{"compound": "CsI", "space_group": "Fm-3m", "method": "r2SCAN", "mean linear thermal expansion coefficient at 300 K [10⁻⁶/K]": 38.45, "mean Grüneisen parameter at 300 K": 1.593, "heat capacity at constant pressure at 300 K [J/(mol K)]": 52.38, "entropy at 298.15 K [J/(mol K)]": 125.96, "expt.": "CsI (CsCl structure, Pm-3m): Grüneisen parameter 2 (298 K, thermal expansion data); CsI (Pm-3m): linear thermal expansion coefficient 50 10⁻⁶/K (298 to 323 K), heat capacity 52.8 J/(mol K) (298 K), standard entropy 29.41 cal/(mol K) (298 K)"}
{"compound": "chalcopyrite AGSe (AgGaSe2)", "method": "r2SCAN", "mean linear thermal expansion coefficient at 300 K [10⁻⁶/K]": 6.697, "mean Grüneisen parameter at 300 K": 0.729, "heat capacity at constant pressure at 300 K [J/(mol K)]": 95.64, "entropy at 298.15 K [J/(mol K)]": 164.04, "expt.": "linear thermal expansion coefficient 6.5 10⁻⁶/K (chalcopyrite, 301 K, average over axes, X-ray powder diffraction), standard entropy 159.6 J/(mol K) (298 K, EMF)"}
{"compound": "zinc-blende MgSe", "space_group": "F-43m", "method": "r2SCAN", "mean linear thermal expansion coefficient at 300 K [10⁻⁶/K]": 5.786, "mean Grüneisen parameter at 300 K": 0.604, "heat capacity at constant pressure at 300 K [J/(mol K)]": 45.96, "entropy at 298.15 K [J/(mol K)]": 63.88, "expt.": "MgSe (phase not stated): standard entropy 62.8 J/(mol K) (298 K); MgSe (rock salt, Fm-3m): heat capacity 47.98 J/(mol K) (298 K)"}
{"compound": "MgCd3Se4", "space_group": "No. 8", "method": "PBEsol", "mean linear thermal expansion coefficient at 300 K [10⁻⁶/K]": 2.765, "mean Grüneisen parameter at 300 K": 0.296, "heat capacity at constant pressure at 300 K [J/(mol K)]": 190.64, "entropy at 298.15 K [J/(mol K)]": 327.60}